The (110) facet of TiAuAl (#216) (6.4 Å film) was studied in PBEsol+DMFT, where its γ_el equals 6.405 mJ/(mol K²).
Mg₃Rh₂In₂ (#166) was studied in DFT (r2SCAN), where its E_hull equals 20 meV atom⁻¹, its cohesion energy equals 3.42 eV/atom, its DOS at the Fermi level equals 0.43 per eV per atom, its Sommerfeld parameter γ from the bare DOS at E_F equals 7.14 mJ/(mol K²) and its ρ equals 6.57 g/cc.
Within DFT (r2SCAN), Ce₂TaMoN₆ (#14) is found to have an E_hull of 24 meV atom⁻¹, a cohesion energy of 6.33 eV/atom, a DOS at the Fermi level of 0.40 per eV per atom, a Sommerfeld parameter γ from the bare DOS at E_F of 9.4 mJ/(mol K²), a ρ of 8.61 g/cc and a heat of formation with spin-orbit effects included of -1.307 eV/atom.
Within DFT (r2SCAN), BaY₂PtO₅ (#127) is found to have a phonon contribution to the entropy (T = 50 K) of 18.0 J/(mol K), a phonon contribution to the entropy (T = 100 K) of 65.7 J/(mol K), a phonon contribution to the entropy (T = 200 K) of 155.7 J/(mol K), a phonon contribution to the entropy (T = 298 K) of 225.0 J/(mol K), a phonon contribution to the entropy (T = 600 K) of 366.3 J/(mol K) and a phonon contribution to the entropy (T = 1000 K) of 477.0 J/(mol K).
Within PBEsol+DMFT, the (100) facet of PrRh₂Si₂ (#139) (4.0 Å film) is found to have a γ_el of 7.100 mJ/(mol K²).
Within r²SCAN+rVV10, NbS₄ (#15) is found to have a molar heat capacity at constant volume at 50 K of 22.0 J/(mol K), a molar heat capacity at constant volume at 100 K of 53.0 J/(mol K), a molar heat capacity at constant volume at 200 K of 91.0 J/(mol K), a molar heat capacity at constant volume at 298 K of 106.5 J/(mol K), a molar heat capacity at constant volume at 600 K of 119.5 J/(mol K) and a molar heat capacity at constant volume at 1000 K of 123.0 J/(mol K).
TaFe4Ga (F-43m) was studied in DFT (r2SCAN), where its E_hull equals 93 meV atom⁻¹, its cohesion energy equals 4.97 eV/atom, its DOS at the Fermi level equals 0.46 per eV per atom, its Sommerfeld parameter γ from the bare DOS at E_F equals 6.48 mJ/(mol K²), its ρ equals 10.16 g/cc and its heat of formation with spin-orbit effects included equals -0.057 eV/atom.
LaCrOSe₂ (#12) was studied in DFT (r2SCAN), where its E_hull equals 8 meV atom⁻¹, its cohesion energy equals 5.22 eV/atom, its DOS at the Fermi level equals 0.07 per eV per atom, its Sommerfeld parameter γ from the bare DOS at E_F equals 0.85 mJ/(mol K²) and its ρ equals 6.32 g/cc.
AgCuF3 (P-1) was studied in DFT (r2SCAN), where its molar heat capacity at constant volume at 50 K equals 36.0 J/(mol K), its molar heat capacity at constant volume at 100 K equals 69.0 J/(mol K), its molar heat capacity at constant volume at 200 K equals 100.0 J/(mol K), its molar heat capacity at constant volume at 298 K equals 111.5 J/(mol K), its molar heat capacity at constant volume at 600 K equals 121.0 J/(mol K) and its molar heat capacity at constant volume at 1000 K equals 123.5 J/(mol K).
Ni2Si (Pnma) was studied in DFT (r2SCAN), where its specific heat c at room temperature equals 0.471 J/g·K and its electronic contribution to the heat capacity equals 0.9 J/(mol K).
Within DFT (r2SCAN), Sc3Ni2Ru (P4/mmm) is found to have an E_hull of 5 meV atom⁻¹, a cohesion energy of 5.15 eV/atom, a DOS at the Fermi level of 0.59 per eV per atom, a Sommerfeld parameter γ from the bare DOS at E_F of 8.28 mJ/(mol K²) and a ρ of 6.18 g/cc.
Within r²SCAN+rVV10, C6H6Li2O6 (C2/m) is found to have a phonon contribution to the entropy (T = 50 K) of 16 J/(mol K), a phonon contribution to the entropy (T = 100 K) of 56 J/(mol K), a phonon contribution to the entropy (T = 200 K) of 146 J/(mol K), a phonon contribution to the entropy (T = 298 K) of 228 J/(mol K), a phonon contribution to the entropy (T = 600 K) of 436 J/(mol K) and a phonon contribution to the entropy (T = 1000 K) of 632 J/(mol K).
Within DFT (r2SCAN), Pd₃Ga₂ (#139) is found to have an E_hull of 65 meV atom⁻¹, a cohesion energy of 4.18 eV/atom, a DOS at the Fermi level of 0.31 per eV per atom, a Sommerfeld parameter γ from the bare DOS at E_F of 3.65 mJ/(mol K²) and a ρ of 10.47 g/cc.
Within r²SCAN+rVV10, Mn₂VS₆ (#12) is found to have a molar heat capacity at constant volume at 50 K of 31.5 J/(mol K), a molar heat capacity at constant volume at 100 K of 95.4 J/(mol K), a molar heat capacity at constant volume at 200 K of 171.9 J/(mol K), a molar heat capacity at constant volume at 298 K of 198.0 J/(mol K), a molar heat capacity at constant volume at 600 K of 217.8 J/(mol K) and a molar heat capacity at constant volume at 1000 K of 222.3 J/(mol K).
PtNi (#59) (+1% uniaxial strain along [001]) was studied in PBEsol+DMFT, where its γ_el equals 17.630 mJ/(mol K²). When unstrained Pt0.5Ni0.5 (alloy, disordered fcc, Fm-3m) is measured, the Sommerfeld coefficient is 12.81 mJ/(mol K²) (polycrystal, disordered, low-temperature specific heat).
stibnite Sb₂S₃ (#62) was studied in r²SCAN+rVV10, where its molar heat capacity at constant volume at 50 K equals 41.0 J/(mol K), its molar heat capacity at constant volume at 100 K equals 77.5 J/(mol K), its molar heat capacity at constant volume at 200 K equals 107.5 J/(mol K), its molar heat capacity at constant volume at 298 K equals 116.5 J/(mol K), its molar heat capacity at constant volume at 600 K equals 122.5 J/(mol K) and its molar heat capacity at constant volume at 1000 K equals 124.0 J/(mol K). As measured, it has a heat capacity of 119.9 J/(mol K) (black, 298.15 K).